Calculated properties

Ga2TaSbO8 (space group Cmmm)
functional: LC-ωPBE
theoretical VBM–CBM gap: 9.2 eV

orthorhombic yttrium germanide (Y3Ge7) (space group Cmmm, No. 65)
functional: r²SCAN
shear modulus: 41 GPa
Young's modulus E: 104 GPa

Y6CO3N2 (space group C2/m)
functional: r²SCAN
density of electronic states at ε_F: 0.19 per eV per atom

monoclinic barium lanthanum niobium oxide (Ba2LaNbO6) (space group C2/m, No. 12), La 3d level, reference: fcc lanthanum, in space group 225
functional: r²SCAN
initial-state CLS: -4.25 eV
screening contribution to ΔE_B: 4.19 eV